Simulation summary

| Compound | Space group | Method | Remark | Result |
|---|---|---|---|---|
| C3H3LiMnO6 | P213 | DFT-HSE06 | - | largest sphere-integrated Mn moment magnitude 4.29 Bohr magnetons |
| Ta69Ti21Zr10 glass | - | DFT-r2SCAN | a learned potential made the glass; some cells are partly ordered; this method failed its lab check | total thermal conductivity (T = 100 K) 2.07 W/(m K); total thermal conductivity (T = 150 K) 2.95 W/(m K); total thermal conductivity (T = 200 K) 3.82 W/(m K); total thermal conductivity (T = 250 K) 4.69 W/(m K); total thermal conductivity (T = 400 K) 7.31 W/(m K); total thermal conductivity (T = 500 K) 9.08 W/(m K) |